r2SCAN meta-GGA gives orthorhombic CaCuIn4 in Cmcm, #63 a volume of the unit cell (Z = 4) of 554.9 Å³.
TM gives tetragonal AgCuIn2Te4 in I-42m, #121 a unit cell volume of 500.1 Å³ and a number of atoms in the cell of 16.
GGA-PBE gives ThIrSi in P4/nmm a unit-cell volume (Z = 2) of 121.3 Å³ and a volume per atom of 20.21 Å³.
PET-OMat-S (machine-learned potential) gives hexagonal RhRu6Pt in P-6m2, #187 a volume of the unit cell (8 atoms) of 112.0 Å³.
GGA-PBEsol gives cubic Rb2TaCl6 in Fm-3m, #225 a unit cell volume of 981.5 Å³ and a number of atoms in the cell of 36.
MACE-MPA-0 (machine-learned potential) gives tetragonal Ta2W2Cu in I4/mmm, #139 a volume of the conventional unit cell of 162.8 Å³ and a number of formula units Z of 2.
HISS gives orthorhombic La2PtGa3 in Imm2, #44 a unit-cell volume (Z = 2) of 282.2 Å³ and a volume per atom of 23.52 Å³.
SevenNet-0 (machine-learned potential) gives trigonal Sn3SSeTe in P3m1, #156 a volume of the unit cell (6 atoms) of 174.3 Å³.